When trigonal BaIrPdO6 (P312, trigonal) (biaxial ε∥ = -0.8%, (0001) plane) is calculated with DFT-r2SCAN, the εzz (z normal to the (0001) plane) is 0.921 %.